First-principles data

[DFT (r2SCAN)] Cu2ZrTeSe2 [C2/m]: cell volume (24 atoms) = 540.0 Å³
[DFT (r2SCAN)] InGa6P7 [I-4m2]: unit cell volume = 587.6 Å³, number of atoms in the cell = 28, volume per atom = 20.99 Å³
[BLYP] rhombohedral CsGeI3 (remark: it relaxed far from the starting structure): unit cell volume (hexagonal axes, 15 atoms) = 867.3 Å³
[r²SCAN+rVV10] Ca3HgO4 [Pmmn]: volume of the conventional unit cell = 260.0 Å³, number of atoms in the cell = 16
[SevenNet-0 (machine-learned potential)] LuMn4Al8 [I4/mmm]: volume of the conventional unit cell = 390.2 Å³, number of atoms in the cell = 26
[PET-MAD-S 1.6 (machine-learned potential)] La4Sc [I4/m] (remark: doubtful: it relaxed to a cell whose proportions differ from the given one's by over 8%): unit cell volume = 336.2 Å³, number of atoms in the cell = 10
[PBEsol+D3] rock-salt ZnO: conventional cell volume (8 atoms) = 75.78 Å³, volume per atom = 9.472 Å³
[hybrid DFT (HSE06)] TaO2F [Imma]: cell volume V (16 atoms) = 242.1 Å³
[DFT-LDA] In2PAs [P3m1]: unit-cell volume = 312.0 Å³, number of formula units Z = 3
[PET-OMat-S+D3(BJ) (machine-learned potential)] HfSnS2Se2 [Pm]: conventional cell volume = 142.6 Å³, number of atoms in the cell = 6, volume per atom = 23.76 Å³
[DFT (r2SCAN)] Ag2LiGaF6 [Fm-3m]: cell volume V = 461.8 Å³, number of formula units Z = 4
[RPBE] Ni2HfTiO6 [R3]: unit cell volume (hexagonal axes, 30 atoms) = 335.1 Å³
[DFT (PBEsol)] In2NAs [Pmc2_1]: unit cell volume = 168.4 Å³, number of formula units Z = 2, volume per atom = 21.05 Å³
[DFT (r2SCAN)] Zr2MnIrSi2 [Pmc2_1]: conventional cell volume = 193.2 Å³, number of formula units Z = 2
[rev-vdW-DF2] Ge2Y2Te5 [P-3m1]: unit cell volume (Z = 1) = 278.1 Å³
[DFT (r2SCAN)] FeF2 [Pbca]: conventional cell volume = 133.8 Å³, number of formula units Z = 4